Calculated properties

r²SCAN predicts that CaZnGa (space group Pnma, #62) has a Vzz at the Ca nucleus of 0.74 ×10²¹ V/m², a Ca quadrupolar asymmetry parameter ηQ of 0.03, an unsigned quadrupole coupling constant (QCC) of Ca of 0.725 MHz, a position of the highest-frequency peak in the calcium NQR spectrum of 0.155 MHz, a Vzz at the Zn nucleus of 3.89 ×10²¹ V/m² and a Zn quadrupolar asymmetry parameter ηQ of 0.17.
r2SCAN+rVV10 predicts that Si5H8Cl4 (space group I-4, #82) has an averaged Si self-IFC of 352 N/m, an averaged H self-IFC of 117 N/m and an averaged Cl self-IFC of 106 N/m.
r2SCAN + SOC predicts that electrons in Ba2LaInO5 (space group Cmc21) has an absolute Seebeck coefficient S(T = 300 K) at doping level N = 1e+18 cm⁻³ of -386 uV/K, an absolute Seebeck coefficient S(T = 300 K) at doping level N = 1e+19 cm⁻³ of -198 uV/K and an absolute Seebeck coefficient S(T = 300 K) at doping level N = 1e+20 cm⁻³ of -62 uV/K.
r²SCAN gives EuLuPd2 (space group P4/mmm, #123) a Vzz at the Eu nucleus of -9.48 ×10²¹ V/m², a Eu quadrupolar asymmetry parameter ηQ of 0.00, an unsigned quadrupole coupling constant (QCC) of Eu of 207 MHz, a position of the highest-frequency peak in the europium NQR spectrum of 62.1 MHz, a Vzz at the Lu nucleus of 8.22 ×10²¹ V/m² and a Lu quadrupolar asymmetry parameter ηQ of 0.00.
HSE06 predicts that Na2Co2(C2O4)3·2H2O (space group P21/c) has a max abs(m) in Co atomic spheres of 2.63 Bohr magnetons.
PET-OMAD-S (machine-learned potential) predicts that HfZrZnIn (space group P4mm, #99) (remark: without LO-TO splitting) has a highest optical phonon frequency at Γ of 202 cm^-1.
r²SCAN gives Fe2PtO (space group C2) a Bader volume averaged over Fe sites of 10.7 Å3, a Bader volume averaged over Pt sites of 21.7 Å3 and a Bader volume averaged over O sites of 11.4 Å3.
r²SCAN gives gamma-CuBr a maximum thickness-shear electromechanical coupling coefficient k² of 6.6 %, a highest transverse thin-film piezoelectric coefficient e31,f of 0.33 C m⁻² and a max. energy harvesting FoM of 1.7 GPa.
r²SCAN predicts that Ti6Pd7Al16 (space group Fm-3m, #225) has a plasma frequency of 2.7 eV, a root-mean-square Fermi velocity of 0.38 ×10⁶ m/s, a ħω_ln of 12 meV, a λ-weighted rms phonon frequency √⟨ω²⟩ of 18 meV, an EPC constant λ × second moment of the phonon energy ⟨ω²⟩ of 210 meV² and a λ-weighted median phonon energy of 12 meV.
r2SCAN + SOC predicts that holes in SrCaMo2O8 (space group I-4m2) (remark: The holes are so heavy that they may hop rather than move in bands, which the calculation assumes) has a maximum S²σ/τ at 300 K of 23 ×10¹⁰ W/(m K² s), a maximum S²σ/τ at 600 K of 35 ×10¹⁰ W/(m K² s) and a maximum S²σ/τ at 900 K of 36 ×10¹⁰ W/(m K² s).
r²SCAN predicts that LiTl2CuSe2 (space group Ibam) has a r2SCAN band gap before spin-orbit correction of 0.48 eV.
Meep, on r2SCAN predicts that Ca2InN (space group Cmcm) has an extinction ratio of the wire-grid polariser at a wavelength of 365 nm of 20.1 dB and a wire grid polarizer transmission (365 nm) of 64 %.
HSE06 + SOC gives Ba2Zn3As2O2 (space group I4/mmm, #139) an intrinsic Seebeck coefficient along the a axis at 600 K of -335 uV/K, an intrinsic Seebeck coefficient along the a axis at 900 K of -239 uV/K, an intrinsic c-axis thermopower at 600 K of -672 uV/K and an intrinsic c-axis thermopower at 900 K of -584 uV/K.
r2SCAN+rVV10 gives the (100) surface of C8H16FeN4Na2O4S2 (space group P21/c, #14) (half a layer of Na termination above 2 H) an ESS − EV (filled surface states) of 0.15 eV and a mean of the two principal surface stresses (tension positive) of 0.4 N/m.
r²SCAN gives YV2Ir2 (space group I4/mmm, #139) a 4d orbital population per Y atom (occupied states) of 2.0, an occupied Y 4d band centre relative to EF of -2.53 eV, a 3d orbital population per V atom (occupied states) of 3.9, an occupied V 3d band centre relative to EF of -2.42 eV, a 5d orbital population per Ir atom (occupied states) of 7.9 and an occupied Ir 5d band centre relative to EF of -3.80 eV.
HSE06 + SOC gives ZnIn2GeN4 (space group I-42m) an intrinsic Seebeck coefficient along the a axis at 900 K of -646 uV/K and an intrinsic c-axis thermopower at 900 K of -575 uV/K.
r2SCAN+U predicts that Bi25MnO40 (space group C2, #5) has an E_form of -1.4 eV/atom.
Boltzmann equation in r2SCAN+U gives HoVO3 (space group Pnma) a relative contribution of phonon coherences to the lattice thermal conductivity at 300 K (BTE, r2SCAN+U) of 6.61 % and a mean relative phonon linewidth at 300 K (BTE, r2SCAN+U) of 1.87 %.
r2SCAN + SOC predicts that HgGeS (space group P3m1, #156) (remark: The undoped crystal's own electrons and holes change the coefficient by 10 μV/K or more up to 10¹⁸ per cm³ at 600 K and up to 10¹⁹ at 900 K, and the second set's often at heavier doping and lower temperature too. Those values hang on the gap, and on giving electrons and holes the same relaxation time. r2SCAN usually makes a gap too narrow. HSE06 gives these bands a gap of 0.94 eV) has an intrinsic Seebeck coefficient along the a axis at 600 K of -653 uV/K, an intrinsic Seebeck coefficient along the a axis at 900 K of -427 uV/K, an intrinsic c-axis thermopower at 600 K of 347 uV/K and an intrinsic c-axis thermopower at 900 K of 239 uV/K.
PET-OMAD-S (machine-learned potential) gives chalcopyrite CuGaTe2 (space group I-42d, #122) an E_form of -0.2 eV/atom. Measurements on it find a formation enthalpy of -168.2 kJ/mol.
HSE06 + SOC gives p-type transport in Cu2InAlTe4 (space group I-4, #82) an absolute Seebeck coefficient S(T = 900 K) at doping level N = 1e+18 cm⁻³ of 613 uV/K, an absolute Seebeck coefficient S(T = 900 K) at doping level N = 1e+19 cm⁻³ of 416 uV/K, an absolute Seebeck coefficient S(T = 900 K) at doping level N = 1e+20 cm⁻³ of 229 uV/K and an absolute Seebeck coefficient S(T = 900 K) at doping level N = 1e+21 cm⁻³ of 92 uV/K.
r2SCAN+rVV10 gives the single-layer WS2/Pb (111) interface an unrelaxed W_sep of 0.403 J m⁻², an equilibrium interlayer distance deq of 3.32 Å, a contact work function of 3.83 eV and a vacuum level (VL) shift due to the added sheet of 0.433 eV.
HSE06 predicts that K2NaH2Cl (space group P4/mmm, #123) has a calculated smallest valence-to-conduction band separation at the same k-point of 3.42 eV and a calculated fundamental gap including spin–orbit effects of 3.42 eV.
r²SCAN gives NiNbO3 (space group R-3c) (remark: doubtful: two programs disagree under PBEsol) a R at 589 nm of 22.62 %, an extinction coefficient κ (λ = 589 nm) of 1.110 and an extinction coefficient κ (λ = 193 nm) of 1.343.